Calculated properties

1. cubic Zn₄B₆O₁₂S (space group #217), at 600 kelvin: DFT-r2SCAN kL (no isotope scattering) 12 W/m·K, ρc_v 3.58 MJ/(m³ K), anharmonic phonon linewidth as a percentage of phonon frequency (weighted by heat capacity) 2.2, 100 × F_cubic/F_harmonic at classical thermal displacements 17